Simulation summary

pyrophyllite dehydroxylate (Al2Si4O11) (+2.25% biaxial strain parallel to (001)) was studied in G0W0+BSE, where its binding energy of the first direct exciton equals 1.119 eV, its excitation energy of the lowest-lying bright excitonic state equals 5.955 eV and its refractive index at 589 nm including excitonic effects equals 1.581.

Within hybrid DFT (HSE06), Sr3MnFeO7 [I4mm] is found to have a theoretical direct band gap of 0.79 eV.

Within r²SCAN+rVV10, ordered Sn0.1Ge0.9 [P2/c] is found to have a magnetic moment per atom of 0.0 μ_B/atom.

Sr6ScRu2O12 [C2/m] was studied in DFT (r2SCAN), where its normalized volume derivative of the magnetic moment, (V/M)(dM/dV) equals 0.07 and its bulk modulus B equals 132 GPa.